CMo2 (P-3m1) / PET-OMat-S (machine-learned potential) / volume of the unit cell (Z = 1): 37.75 Å³ / volume per atom: 12.58 Å³
Mo₂Ga₂C (P6₃/mmc, hexagonal) / SevenNet-l3i5 (machine-learned potential) / cell volume V: 148.2 Å³ / number of atoms in the cell: 10
Y₅ZrN₆ (C2/m, monoclinic) / r²SCAN / volume of the conventional unit cell (Z = 2): 338.4 Å³
RbNa₂PO₄ (I4̄2m, tetragonal) / r2SCAN+rVV10 / cell volume V (16 atoms): 228.3 Å³ / volume per atom: 14.27 Å³